Computed values

Crystal  Symmetry  System  Theory  Remark  Result
FeB-type TiSi  Pnma  dilute Sc solute  DFT (r2SCAN)  it replaces Ti; with a chemical potential of -1.54 eV for the replaced atom  enthalpy of solution from the pure element -1.30 eV
V8FeCoZn2  I4/mmm, tetragonal  -  DFT (r2SCAN)  doubtful  bulk modulus K 157 GPa